Calculated properties

Task: estimate the r2SCAN result for a sulfur–magnesium defect pair (SO–MgSi) in α-quartz O2Si (remark: Mg_Si–S_O(+1) may not be converged).
Answer: metastable (+/2+) charge transition level above the VBM 1.55 eV and metastable (0/+) charge transition level above the VBM 1.85 eV